DFT results

[DFT (r2SCAN)] orthorhombic Li2 O6 Sn1 Te1 (#34) (remark: signs depend on the cell's orientation): electro-optic coefficient r13 = 0.75 pm/V, electro-optic coefficient r51 = 0.73 pm/V, electro-optic coefficient r42 = -0.52 pm/V, electro-optic coefficient r23 = -0.33 pm/V, electro-optic coefficient r33 = 0.18 pm/V
[r2SCAN+U] rhombohedral Ag2 B2 Mn1 O6 (#148), at 300 K: κL,a = 3.6 W m-1 K-1, b-axis lattice thermal conductivity = 3.6 W m-1 K-1, c-axis phonon thermal conductivity kph = 1.9 W m-1 K-1
[r2SCAN+rVV10] orthorhombic Hg1 Rb1 Te3 Y1 (#63): E above hull = 0.0 meV per atom, cohesive energy = 3.40 eV per atom, calculated density = 6.02 g/cm³, spin-orbit-corrected formation energy per atom = -1.169 eV per atom
[r2SCAN with HSE06 band edges] Nb4N5 on Si(001) (remark: this method failed its lab check): Ec − EF at the interface = 0.56 eV, EF − Ev at the interface = 0.56 eV
[DFT (r2SCAN)] trigonal Hf1 N2 Sn2 Zr3 (#156): first-neighbor distance r(Hf–N) = 2.23 angstrom, first-neighbor distance r(Zr–N) = 2.28 angstrom, first-neighbor distance r(Hf–Sn) = 3.04 angstrom, first-neighbor distance r(Zr–Sn) = 3.06 angstrom
[SG4] monoclinic Al2 Ga2 P3 Sb1 (#5) (remark: doubtful): me* = 0.27 m_e
[r2SCAN shifted to the HSE06 gap] monoclinic As1 Br3 Ca6 N2 (#12): direct absorption onset at α = 1 μm⁻¹ = 3.08 eV, calculated excess of the optical onset over the energy gap = 0.18 eV, direct absorption onset at α = 10 μm⁻¹ = 3.34 eV, coefficient of direct absorption for 589 nm light = 0.00 per μm, η_max of an ideal 0.5 μm thick solar cell (direct transitions only) = 4.0 %
[HSE06 + spin-orbit coupling] orthorhombic As1 Hg1 S3 Tl1 (#64), electron transport: Seebeck coefficient at 900 K and a carrier concentration of 1e+18 cm⁻³ = -610 uV/K, Seebeck coefficient at 900 K and a carrier concentration of 1e+19 cm⁻³ = -414 uV/K, Seebeck coefficient at 900 K and a carrier concentration of 1e+20 cm⁻³ = -234 uV/K